Computed values

Hf5MoIn2 (I4/mmm) / r2SCAN / electric field gradient (EFG) V$_{zz}$ at molybdenum nuclei 10.4 ×10²¹ V/m² / EFG asymmetry (Mo) 0.02 / magnitude of the Mo quadrupole coupling constant 5.53 MHz / maximum molybdenum nuclear quadrupole resonance (NQR) frequency 1.66 MHz / electric field gradient (EFG) V$_{zz}$ at indium nuclei -5.89 ×10²¹ V/m² / EFG asymmetry (In) 0.04
Ca$_2$SnSbO$_6$ (#11) / r2SCAN / electric field gradient (EFG) V$_{zz}$ at tin nuclei 2.25 ×10²¹ V/m² / EFG asymmetry (Sn) 0.62 / electric field gradient (EFG) V$_{zz}$ at antimony nuclei -1.93 ×10²¹ V/m² / EFG asymmetry (Sb) 0.81 / magnitude of the Sb quadrupole coupling constant 25.4 MHz / maximum antimony nuclear quadrupole resonance (NQR) frequency 6.92 MHz
hcp Xe (P63/mmc) / r²SCAN+rVV10 / electric field gradient (EFG) V$_{zz}$ at xenon nuclei 0.006 ×10²¹ V/m² / EFG asymmetry (Xe) 0.00 / magnitude of the Xe quadrupole coupling constant 0.017 MHz / maximum xenon nuclear quadrupole resonance (NQR) frequency 0.009 MHz
La$_4$IrPTe$_2$ (#10) / r²SCAN+rVV10 / electric field gradient (EFG) V$_{zz}$ at phosphorus nuclei -1.85 ×10²¹ V/m² / EFG asymmetry (P) 0.33
NH$_4$AlI$_4$ (#88) / r²SCAN+rVV10 / electric field gradient (EFG) V$_{zz}$ at iodine nuclei 47.5 ×10²¹ V/m² / EFG asymmetry (I) 0.22 / magnitude of the I quadrupole coupling constant 790 MHz / maximum iodine nuclear quadrupole resonance (NQR) frequency 235 MHz
K$_2$IF (#129) / r²SCAN+rVV10 / electric field gradient (EFG) V$_{zz}$ at iodine nuclei -1.47 ×10²¹ V/m² / EFG asymmetry (I) 0.00 / magnitude of the I quadrupole coupling constant 24.5 MHz / maximum iodine nuclear quadrupole resonance (NQR) frequency 7.35 MHz / electric field gradient (EFG) V$_{zz}$ at fluorine nuclei -0.52 ×10²¹ V/m² / EFG asymmetry (F) 0.00
Ba$_2$CuAuSb$_2$ (#187) / r²SCAN+rVV10 / electric field gradient (EFG) V$_{zz}$ at barium nuclei -2.40 ×10²¹ V/m² / EFG asymmetry (Ba) 0.00 / magnitude of the Ba quadrupole coupling constant 13.7 MHz / maximum barium nuclear quadrupole resonance (NQR) frequency 6.83 MHz / electric field gradient (EFG) V$_{zz}$ at copper nuclei 7.88 ×10²¹ V/m² / EFG asymmetry (Cu) 0.00
La$_6$As$_2$SeS$_3$ (#12) / r²SCAN+rVV10 / electric field gradient (EFG) V$_{zz}$ at arsenic nuclei 0.62 ×10²¹ V/m² / EFG asymmetry (As) 0.84 / magnitude of the As quadrupole coupling constant 4.66 MHz / maximum arsenic nuclear quadrupole resonance (NQR) frequency 2.60 MHz / electric field gradient (EFG) V$_{zz}$ at selenium nuclei -1.46 ×10²¹ V/m² / EFG asymmetry (Se) 0.62
Y6TaO12 (R-3) / r2SCAN / electric field gradient (EFG) V$_{zz}$ at yttrium nuclei -8.19 ×10²¹ V/m² / EFG asymmetry (Y) 0.67 / electric field gradient (EFG) V$_{zz}$ at tantalum nuclei 25.7 ×10²¹ V/m² / EFG asymmetry (Ta) 0.32 / magnitude of the Ta quadrupole coupling constant 1974 MHz / maximum tantalum nuclear quadrupole resonance (NQR) frequency 419 MHz
Li2GeAs2 (P21/c) / r2SCAN / electric field gradient (EFG) V$_{zz}$ at germanium nuclei -5.98 ×10²¹ V/m² / EFG asymmetry (Ge) 0.37 / magnitude of the Ge quadrupole coupling constant 28.3 MHz / maximum germanium nuclear quadrupole resonance (NQR) frequency 4.67 MHz
InAlO$_3$ (#194) / r2SCAN / electric field gradient (EFG) V$_{zz}$ at indium nuclei 6.77 ×10²¹ V/m² / EFG asymmetry (In) 0.00 / magnitude of the In quadrupole coupling constant 126 MHz / maximum indium nuclear quadrupole resonance (NQR) frequency 21.1 MHz / electric field gradient (EFG) V$_{zz}$ at aluminum nuclei -1.92 ×10²¹ V/m² / EFG asymmetry (Al) 0.00
Ce(SO$_4$)(OH) (#14) / r²SCAN+U / electric field gradient (EFG) V$_{zz}$ at hydrogen nuclei 4.06 ×10²¹ V/m² / EFG asymmetry (H) 0.02 / magnitude of the H quadrupole coupling constant 0.280 MHz / maximum hydrogen nuclear quadrupole resonance (NQR) frequency 0.212 MHz / electric field gradient (EFG) V$_{zz}$ at sulfur nuclei 1.36 ×10²¹ V/m² / EFG asymmetry (S) 0.66